Within rVV10, C2Cl4N3P [Cmcm] (external pressure of 2 GPa) is found to have a lowest optical phonon at the zone centre (negative if imaginary) of 43.27 cm⁻¹. N-type carriers in GaNbO4 [P2/c] was studied in HSE06+SOC, where its Seebeck coefficient at 900 K (doping 1e+18 per cm³) equals -764 μV/K, its Seebeck coefficient at 900 K (doping 1e+19 per cm³) equals -566 μV/K, its Seebeck coefficient at 900 K (doping 1e+20 per cm³) equals -370 μV/K and its Seebeck coefficient at 900 K (doping 1e+21 per cm³) equals -189 μV/K. Within r2SCAN, CuMgO2 [I41/amd] (temperature: 600 K) is found to have a lattice thermal conductivity (a) of 10 W/(m K), a lattice thermal conductivity (b) of 10 W/(m K) and a lattice thermal conductivity (c) of 3.9 W/(m K). CeCrS3 [Pnma] (temperature: 600 K) was studied in r2SCAN, where its median speed (heat carriers along the worst direction) equals 1.9 km/s and its median lifetime (heat carriers along the worst direction) equals 7.0 ps. CdAl4Sb4S [R3m] was studied in the RPA on the bulk modulus (on r2SCAN's orbitals), where its bulk modulus by the RPA equals 58.2 GPa. Sc9MgZr2 [P4/mmm] was studied in r2SCAN, where its density equals 3.46 g/cm³. Within LDA, the (100) surface plane of Zr2Co2Sn [P4/mbm] (14.2 Å thick) (remark: doubtful: it includes the strain energy of another functional's geometry) is found to have a surface energy of 2.0 J/m2. alpha-TiPt (+1% equibiaxial strain in (100)) was studied in r2SCAN, where its longest distance from Pt to its first shell of neighbours equals 2.932 Å and its strain normal to the (100) plane equals -0.861 %.